DFT results

## Au (space group Fm-3m)
PBEsol results
volume of the unit cell: 67.99 Å³
number of atoms in the cell: 4